Q: What does r2SCAN+rVV10 give for the 119Sn Mössbauer spectrum of Na2Sn(OH)6 (R-3)?
A: The Sn isomer shift δ (vs. CaSnO₃ or SnO₂) is 0.09 mm/s, the QS(Sn) is 0.06 mm/s, the principal component of the electric field gradient at the tin site is -0.75 ×10²¹ V/m² and the η of the EFG at Sn is 0.00.

Q: What does DFT-r2SCAN give for the 119Sn Mössbauer effect in Na₄AuSn (No. 69)?
A: The Sn isomer shift δ (vs. CaSnO₃ or SnO₂) is 2.14 mm/s, the QS(Sn) is -0.62 mm/s, the principal component of the electric field gradient at the tin site is 7.44 ×10²¹ V/m² and the η of the EFG at Sn is 0.18.

Q: What does DFT-r2SCAN give for the 119Sn Mössbauer effect in Ni₅Zn₂Sn (No. 139)?
A: The Sn isomer shift δ (vs. CaSnO₃ or SnO₂) is 1.30 mm/s, the QS(Sn) is 0.03 mm/s, the principal component of the electric field gradient at the tin site is -0.34 ×10²¹ V/m² and the η of the EFG at Sn is 0.00.

Task: estimate the r2SCAN+rVV10 result for the 119Sn Mössbauer effect in CsBiSnTe₃ (No. 11).
Answer: Sn isomer shift δ (vs. CaSnO₃ or SnO₂) 2.83 mm/s, QS(Sn) 0.85 mm/s, principal component of the electric field gradient at the tin site -10.2 ×10²¹ V/m² and η of the EFG at Sn 0.15

Task: estimate the DFT-r2SCAN result for the 119Sn Mössbauer effect in MgNi₆Sn (No. 187).
Answer: Sn isomer shift δ (vs. CaSnO₃ or SnO₂) 1.27 mm/s, QS(Sn) -0.11 mm/s, principal component of the electric field gradient at the tin site 1.17 ×10²¹ V/m² and η of the EFG at Sn 0.74

Q: What does DFT-r2SCAN give for the 119Sn Mössbauer effect in Mg₃Ir₄Sn (No. 47)?
A: The Sn isomer shift δ (vs. CaSnO₃ or SnO₂) is 1.05 mm/s, the QS(Sn) is -0.47 mm/s, the principal component of the electric field gradient at the tin site is 5.49 ×10²¹ V/m² and the η of the EFG at Sn is 0.43.

Q: What does DFT-r2SCAN give for the 119Sn Mössbauer effect in Ca₃Sn₂N₂ (No. 139)?
A: The Sn isomer shift δ (vs. CaSnO₃ or SnO₂) is 1.96 mm/s, the QS(Sn) is 1.42 mm/s, the principal component of the electric field gradient at the tin site is -17.2 ×10²¹ V/m² and the η of the EFG at Sn is 0.00.

Q: What does r2SCAN+rVV10 give for the 119Sn Mössbauer effect in La₄SnSbSe₂ (No. 10)?
A: The Sn isomer shift δ (vs. CaSnO₃ or SnO₂) is 1.99 mm/s, the QS(Sn) is -0.07 mm/s, the principal component of the electric field gradient at the tin site is 0.78 ×10²¹ V/m² and the η of the EFG at Sn is 0.43.

Task: estimate the r2SCAN+rVV10 result for the 119Sn Mössbauer effect in Y₆SnP₂Te₃ (No. 12).
Answer: Sn isomer shift δ (vs. CaSnO₃ or SnO₂) 1.90 mm/s, QS(Sn) -0.12 mm/s, principal component of the electric field gradient at the tin site 1.27 ×10²¹ V/m² and η of the EFG at Sn 0.86

Task: estimate the DFT-r2SCAN result for the 119Sn Mössbauer effect in Ca₂Pd₄SnSi₃ (No. 115).
Answer: Sn isomer shift δ (vs. CaSnO₃ or SnO₂) 1.71 mm/s, QS(Sn) 1.37 mm/s, principal component of the electric field gradient at the tin site -16.5 ×10²¹ V/m² and η of the EFG at Sn 0.00

Task: estimate the DFT-r2SCAN result for the 119Sn Mössbauer spectrum of Sr2CeSnO6 (P21/c).
Answer: Sn isomer shift δ (vs. CaSnO₃ or SnO₂) 0.16 mm/s, QS(Sn) -0.11 mm/s, principal component of the electric field gradient at the tin site 1.19 ×10²¹ V/m² and η of the EFG at Sn 0.70

Q: What does r2SCAN+rVV10 give for the 119Sn Mössbauer effect in CsSnS₃ (No. 2)?
A: The Sn isomer shift δ (vs. CaSnO₃ or SnO₂) is 1.22 mm/s, the QS(Sn) is 0.52 mm/s, the principal component of the electric field gradient at the tin site is -6.22 ×10²¹ V/m² and the η of the EFG at Sn is 0.12.

Task: estimate the DFT-r2SCAN result for the 119Sn Mössbauer effect in La₂Pd₃Zn₄Sn (No. 115).
Answer: Sn isomer shift δ (vs. CaSnO₃ or SnO₂) 1.74 mm/s, QS(Sn) 0.93 mm/s, principal component of the electric field gradient at the tin site -11.3 ×10²¹ V/m² and η of the EFG at Sn 0.00

Q: What does DFT-r2SCAN give for the 119Sn Mössbauer effect in Ag₃Au₂Sn (No. 70)?
A: The Sn isomer shift δ (vs. CaSnO₃ or SnO₂) is 2.11 mm/s and the QS(Sn) is 0.14 mm/s.

Q: What does r2SCAN+rVV10 give for the 119Sn Mössbauer spectrum of C16H17ClO2Sn (Cc)?
A: The Sn isomer shift δ (vs. CaSnO₃ or SnO₂) is 1.41 mm/s, the QS(Sn) is -4.00 mm/s, the principal component of the electric field gradient at the tin site is 48.1 ×10²¹ V/m² and the η of the EFG at Sn is 0.13.

Q: What does DFT-r2SCAN give for the 119Sn Mössbauer effect in Ac₂PaSnN₅ (No. 36)?
A: The Sn isomer shift δ (vs. CaSnO₃ or SnO₂) is 0.98 mm/s, the QS(Sn) is -0.62 mm/s, the principal component of the electric field gradient at the tin site is 7.38 ×10²¹ V/m² and the η of the EFG at Sn is 0.21.